Calculated properties

Meep, on r2SCAN+rVV10 with the gap of HSE06 predicts that Mg1 Sb2 Sn1 (I4̄2d) has a dense-line contrast of the mask of 91.8 % and a mask ΔBF between two pitches of 13.1 nm.

Meep, on r2SCAN gives As1 Si1 Ta1 (P4/nmm) a dense-line contrast of the mask of 91.3 % and a mask ΔBF between two pitches of 7.8 nm.